Simulation summary

When MnAu$_2$ [I4/mmm] is calculated with optB86b-vdW, the conventional cell volume (6 atoms) is 98.42 Å³ and the volume per atom is 16.40 Å³.
We ran HSE06 on CdPb3Se3Te [R3m] and found that its unit-cell volume (hexagonal axes, Z = 3) is 790.5 Å³ and its volume per atom is 32.94 Å³.